With GGA-PBE, we obtain for AuCu3-type TmIn3 a unit cell volume of 98.84 Å³ and a number of atoms in the cell of 4.

Calculations on trigonal Ge3Te2Se (space group P-3m1, no. 164) with r2SCAN+rVV10 yield a unit cell volume (Z = 1) of 147.5 Å³.

Calculations on MgTe (space group Pnma) with rev-vdW-DF2 yield a volume of the unit cell of 268.3 Å³ and a number of formula units Z of 4.

Calculations on monoclinic Nb4Pt intermetallic (space group C2/m, no. 12) with GGA-PBEsol yield a volume of the conventional unit cell (10 atoms) of 167.8 Å³.

With r²SCAN, we obtain for tetragonal La2Rh4PdAs3 (lanthanum rhodium palladium arsenide) (space group P-4m2, no. 115) a volume of the conventional unit cell (Z = 1) of 185.6 Å³ and a volume per atom of 18.56 Å³.

With r2SCAN+rVV10, we obtain for zinc-blende lithium chloride a unit cell volume (Z = 4) of 160.5 Å³.

With r2SCANh, we obtain for monoclinic CdZn2O3 (cadmium zinc oxide) (space group Cc, no. 9) a unit cell volume of 312.7 Å³ and a number of atoms in the cell of 24.

With DFT-LDA, we obtain for NaCd2AlSe3S (space group Cm) a volume of the unit cell (16 atoms) of 406.1 Å³.

With r²SCAN, we obtain for orthorhombic Ti2MoN4 (titanium molybdenum nitride) (space group Pnma, no. 62) a cell volume V of 586.9 Å³, a number of formula units Z of 8 and a volume per atom of 10.48 Å³.

With r2SCAN+U, we obtain for LaFeO3 (space group I4/mcm) a cell volume V (20 atoms) of 242.2 Å³.

With revPBE0, we obtain for monoclinic CdZn3S3Te (space group Cm, no. 8) a unit cell volume of 381.4 Å³ and a number of formula units Z of 2.

Calculations on tetragonal Y5Bi4Te (yttrium bismuth telluride) (space group I4/m, no. 87) with PET-OMat-S (machine-learned potential) yield a conventional cell volume (20 atoms) of 627.5 Å³.

With PET-MAD-S 1.6 (machine-learned potential), we obtain for rhombohedral La5SeP4 (space group R-3m, no. 166) a unit cell volume (hexagonal axes) of 832.2 Å³ and a number of atoms in the cell of 30.

Calculations on tetragonal BaO2 (space group I4/mmm) with AM05 yield a unit cell volume of 97.46 Å³ and a number of atoms in the cell of 6.

Calculations on tetragonal SrPbRu2O6 (strontium lead ruthenium oxide) (space group I-42m, no. 121) with GGA-PBE yield a unit cell volume of 250.5 Å³ and a number of atoms in the cell of 20.

Calculations on trigonal Mn2CrO6 (manganese chromium oxide) (space group P-31m, no. 162) with r2SCAN+U yield a unit cell volume (Z = 1) of 83.07 Å³ and a volume per atom of 9.230 Å³.

With RPBE, we obtain for half-Heusler HoNiSb a unit cell volume of 261.4 Å³ and a number of formula units Z of 4.

Calculations on cubic HgCd3Te4 (mercury cadmium telluride) (space group P-43m, no. 215) with r²SCAN yield a volume of the conventional unit cell (8 atoms) of 282.5 Å³.

Calculations on zircon-type yttrium orthovanadate with GGA-PBE yield a unit cell volume (Z = 4) of 327.4 Å³.

Calculations on Cd3B2Pb3C2 (space group P-6m2) with GGA-PBE yield a volume of the conventional unit cell of 200.4 Å³ and a number of atoms in the cell of 10.

Calculations on monoclinic CdGa2Se2Te2 (space group C2, no. 5) with DFT-LDA yield a unit cell volume of 382.7 Å³ and a number of formula units Z of 2.

Calculations on rhombohedral Ba4Nb2WO12 (barium niobium tungsten oxide) (space group R3m, no. 160) with r²SCAN yield a unit cell volume (hexagonal axes, Z = 3) of 815.7 Å³.

With r²SCAN, we obtain for orthorhombic NbRuIrCu intermetallic (space group Pmmm, no. 47) a unit-cell volume of 56.65 Å³ and a number of atoms in the cell of 4.

With r2SCAN+rVV10, we obtain for hexagonal RbScBr3 (rubidium scandium bromide) (space group P6_3/mmc, no. 194) a conventional cell volume of 308.6 Å³ and a number of formula units Z of 2.

Calculations on orthorhombic WCrO6 (tungsten chromium oxide) (space group Cmm2, no. 35) with PET-OMAD-S (machine-learned potential) yield a cell volume V of 417.5 Å³, a number of atoms in the cell of 32 and a volume per atom of 13.05 Å³.

Calculations on trigonal CsZnAlF6 (cesium zinc aluminum fluoride) (space group P312, no. 149) with r2SCAN+SOC yield a volume of the unit cell (9 atoms) of 151.8 Å³.

With HSE, we obtain for trigonal Ga2AlBP4 (space group P3m1, no. 156) a volume of the unit cell (8 atoms) of 145.6 Å³.

With r²SCAN, we obtain for tetragonal YTi2Ir2 intermetallic (space group I4/mmm, no. 139) a volume of the conventional unit cell of 191.9 Å³ and a number of atoms in the cell of 10.

Calculations on trigonal Be3Mg5S6Se2 (space group P3m1, no. 156) with r²SCAN yield a volume of the unit cell of 324.0 Å³ and a number of formula units Z of 1.

Calculations on trigonal MgGa3Te4 (magnesium gallium telluride) (space group P-3m1, no. 164) with r²SCAN yield a cell volume V of 482.1 Å³, a number of atoms in the cell of 16 and a volume per atom of 30.13 Å³.

With GGA-PBEsol, we obtain for θ-tantalum nitride (space group P-6m2, no. 187) a cell volume of 21.26 Å³ and a number of atoms in the cell of 2.

Calculations on cubic Sc2MnRh intermetallic (space group Fm-3m, no. 225) with r²SCAN yield a unit-cell volume (16 atoms) of 288.2 Å³ and a volume per atom of 18.01 Å³.